Calculated properties

r2SCAN run on BaNb2V2O11 in R-3m finished: total magnetic moment = 0.00 μB/formula unit
r²SCAN+rVV10 run on Cs2As2P in Fmmm finished: magnetic moment per formula unit = 0.00 μB
PBE run on CsPbLuF6 in C2/c finished: net magnetic moment = 0.00 μB per formula unit
r2SCAN run on Ta2O5 (tantala) in C222_1 finished: magnetic moment = 0.00 μB per formula unit
PBE+U run on Mg2CrBiO6 in Cmcm finished: magnetic moment = 1.0 μB per formula unit
r2SCAN run on Fe4CoB3 in I4/mcm finished: magnetic moment = 10.90 μB per formula unit
HSEsol run on CsTlTiO3 in Cmcm finished: magnetic moment = 0.00 μB/formula unit
r2SCAN run on TlLaSn3Se5 in R3m finished: total magnetic moment per formula unit = 0.00 μB